Simulation summary

compound & symmetry & method & result \\
\hline
KNp$_4$O$_{12}$ & C2/m & r2SCAN+U & mean net atomic charge of K from Bader analysis 0.86 e; mean net atomic charge of Np from Bader analysis 2.87 e; mean net atomic charge of O from Bader analysis -1.03 e \\
BaCo$_2$Al$_9$ & P6/mmm & DFT (r2SCAN) & mean net atomic charge of Ba from Bader analysis 1.17 e; mean net atomic charge of Co from Bader analysis -5.18 e; mean net atomic charge of Al from Bader analysis 1.02 e \\
monoclinic potassium hexacyanoferrate(III) & P2$_1$/c & DFT (r2SCAN) & mean net atomic charge of K from Bader analysis 0.89 e; mean net atomic charge of Fe from Bader analysis 1.22 e; mean net atomic charge of C from Bader analysis 0.82 e; mean net atomic charge of N from Bader analysis -1.47 e \\
costibite (cobalt antimony sulfide) & - & DFT (r2SCAN) & mean net atomic charge of Co from Bader analysis 0.22 e; mean net atomic charge of Sb from Bader analysis 0.55 e; mean net atomic charge of S from Bader analysis -0.76 e \\
Mn$_2$AsPO$_7$ & Cm & r2SCAN+U & mean net atomic charge of Mn from Bader analysis 1.61 e; mean net atomic charge of As from Bader analysis 2.90 e; mean net atomic charge of P from Bader analysis 3.88 e; mean net atomic charge of O from Bader analysis -1.43 e \\
Hf$_2$Zn$_3$Al & P6$_3$/mmc & DFT (r2SCAN) & mean net atomic charge of Hf from Bader analysis 1.05 e; mean net atomic charge of Zn from Bader analysis -0.86 e; mean net atomic charge of Al from Bader analysis 0.47 e \\
Hf$_5$Al$_3$C & P6$_3$/mcm & DFT (r2SCAN) & mean net atomic charge of Hf from Bader analysis 1.15 e; mean net atomic charge of Al from Bader analysis -1.23 e; mean net atomic charge of C from Bader analysis -2.10 e \\
LaSc2Cu9 & P63/mmc & DFT (r2SCAN) & mean net atomic charge of La from Bader analysis 1.42 e; mean net atomic charge of Sc from Bader analysis 1.53 e; mean net atomic charge of Cu from Bader analysis -0.50 e \\
C$_{15}$H$_{14}$F$_3$N$_3$O$_3$ & P$\bar{1}$ & r2SCAN+rVV10 & mean net atomic charge of C from Bader analysis 0.58 e; mean net atomic charge of O from Bader analysis -1.18 e; mean net atomic charge of N from Bader analysis -1.30 e; mean net atomic charge of F from Bader analysis -0.68 e \\
CoPtTeO$_6$ & P4$_2$nm & r2SCAN+U & mean net atomic charge of Co from Bader analysis 1.50 e; mean net atomic charge of Pt from Bader analysis 1.72 e; mean net atomic charge of Te from Bader analysis 3.33 e; mean net atomic charge of O from Bader analysis -1.09 e \\
TaNi$_2$B$_4$ & Immm & DFT (r2SCAN) & mean net atomic charge of Ta from Bader analysis 1.65 e; mean net atomic charge of Ni from Bader analysis 0.25 e; mean net atomic charge of B from Bader analysis -0.54 e \\
CaLa2N2 & Immm & DFT (r2SCAN) & mean net atomic charge of Ca from Bader analysis 1.34 e; mean net atomic charge of La from Bader analysis 1.36 e; mean net atomic charge of N from Bader analysis -1.87 e \\
WRu$_2$Pt & P4/mmm & DFT (r2SCAN) & mean net atomic charge of W from Bader analysis 1.10 e; mean net atomic charge of Ru from Bader analysis -0.12 e; mean net atomic charge of Pt from Bader analysis -0.86 e \\
CsBiBeTe$_3$ & P2$_1$/m & r2SCAN+rVV10 & mean net atomic charge of Cs from Bader analysis 0.78 e; mean net atomic charge of Bi from Bader analysis 0.87 e; mean net atomic charge of Be from Bader analysis 1.54 e; mean net atomic charge of Te from Bader analysis -1.06 e \\
Ca$_2$GdTaO$_6$ & Pc & DFT (r2SCAN) & mean net atomic charge of Ca from Bader analysis 1.59 e; mean net atomic charge of Gd from Bader analysis 2.15 e; mean net atomic charge of Ta from Bader analysis 3.00 e; mean net atomic charge of O from Bader analysis -1.39 e \\
LaYSb & I4/mmm & r2SCAN+rVV10 & mean net atomic charge of La from Bader analysis 0.46 e; mean net atomic charge of Y from Bader analysis 1.53 e; mean net atomic charge of Sb from Bader analysis -1.99 e \\